## InGeSbTe4 (I-4m2)
DFT (r2SCAN) results
unit cell volume: 436.4 Å³
number of formula units Z: 2
volume per atom: 31.17 Å³

## Hg2Zn2SeTe3 (P3m1)
DFT (PBEsol) results
unit-cell volume: 237.4 Å³
number of atoms in the cell: 8
volume per atom: 29.68 Å³

## NbRuMo$_6$ (P4/mmm)
MS-B86bl results
unit cell volume (Z = 1): 124.8 Å³

## TaPd8 (I4/mmm)
hybrid DFT (HSE06) results
volume of the unit cell: 270.3 Å³
number of formula units Z: 2
volume per atom: 15.02 Å³

## K$_2$N$_2$F (C2/m)
PET-MAD-S 1.6 (machine-learned potential) results
unit cell volume: 182.5 Å³
number of atoms in the cell: 10

## potassium hexafluorophosphate (KPF$_6$) (R-3)
DFT (r2SCAN) results
volume of the conventional unit cell (hexagonal axes): 310.6 Å³
number of atoms in the cell: 24

## Mo$_2$Al (P-3m1)
SevenNet-l3i5 (machine-learned potential) results
volume of the conventional unit cell (Z = 1): 46.01 Å³

## c-boron arsenide
r2SCAN+rVV10 results
volume of the conventional unit cell: 108.9 Å³
number of formula units Z: 4
volume per atom: 13.61 Å³

## LaBiSb (Cmce)
r2SCAN+rVV10 results
cell volume (Z = 8): 766.8 Å³
volume per atom: 31.95 Å³

## Sc$_6$Ir$_3$Ni$_2$Pd (Cmmm)
hybrid DFT (HSE06) results
unit cell volume: 396.5 Å³
number of atoms in the cell: 24

## ZnAsS (Pmn2$_1$)
SevenNet-l3i5 (machine-learned potential) results
unit cell volume: 115.4 Å³
number of atoms in the cell: 6
volume per atom: 19.23 Å³

## Ga$_3$AsSb$_2$ (P3m1)
PET-OMAD-S (machine-learned potential) results
conventional cell volume (12 atoms): 318.5 Å³
volume per atom: 26.54 Å³

## MgZrS$_2$ (P6$_3$/mmc)
SCAN results
unit cell volume (8 atoms): 140.6 Å³

## Co$_2$VSi$_2$ (I4/mmm)
PET-OMat-S (machine-learned potential) results
cell volume: 125.1 Å³
number of formula units Z: 2

## ordered PbS$_{0.4}$Te$_{0.6}$ (C2/m)
DFT (r2SCAN) results
unit cell volume: 626.8 Å³
number of atoms in the cell: 20
volume per atom: 31.34 Å³

## SiPtO$_4$ (Cmmm)
DFT (r2SCAN) results
unit cell volume (Z = 2): 112.6 Å³

## Cs$_6$MgO$_4$ (P6$_3$mc)
r2SCAN+rVV10 results
unit cell volume: 548.7 Å³
number of formula units Z: 2

## Ir$_2$CoPtSi$_2$ (P3m1)
DFT (PBEsol) results
conventional cell volume (12 atoms): 156.6 Å³
volume per atom: 13.05 Å³

## ZrNb4VN6 (P3m1)
DFT (PBEsol) results
volume of the conventional unit cell: 124.3 Å³
number of atoms in the cell: 12

## bismuth phosphide (BiP) (Pnma)
HSE06+D3 results
cell volume V: 187.5 Å³
number of formula units Z: 4

## Sc$_3$NiC$_4$ (Immm)
DFT (r2SCAN) results
unit cell volume (16 atoms): 177.6 Å³

## Li$_2$Tm$_3$PS$_4$ (R3m)
DFT (r2SCAN) results
volume of the unit cell (hexagonal axes, Z = 3): 648.3 Å³

## Cu$_4$Ag$_2$Al$_9$ (C2/m)
DFT (r2SCAN) results
unit-cell volume: 440.3 Å³
number of atoms in the cell: 30

## NbTa$_2$Fe$_3$ (P4/mmm)
DFT (r2SCAN) results
unit cell volume: 86.63 Å³
number of atoms in the cell: 6

## BaLaFeRuO$_6$ (P-42c)
DFT (PBEsol) results
remark: doubtful
volume of the unit cell: 242.2 Å³
number of atoms in the cell: 20

## B$_2$NAs (C2/m)
GFN1-xTB (tight binding) results
volume of the conventional unit cell: 163.1 Å³
number of formula units Z: 4

## Hf$_4$NbC$_3$N$_2$ (R-3m)
DFT (PBEsol) results
unit cell volume (hexagonal axes): 348.8 Å³
number of formula units Z: 3

## paraelectric LiNbO3 (R-3c)
hybrid DFT (HSE06) results
conventional cell volume (hexagonal axes): 315.6 Å³
number of formula units Z: 6

## Fe$_2$LaO (Imma)
DFT (PBEsol) results
unit cell volume (Z = 4): 235.1 Å³

## Ga2AlN2Sb (Cm)
PET-OMAD-S (machine-learned potential) results
cell volume (Z = 2): 183.3 Å³

## MnCu2O3 (Pmmn)
PBE+U results
unit-cell volume: 134.9 Å³
number of formula units Z: 2

## Co$_3$Cu$_4$ (R3m)
DFT (r2SCAN) results
unit-cell volume (hexagonal axes): 234.6 Å³
number of formula units Z: 3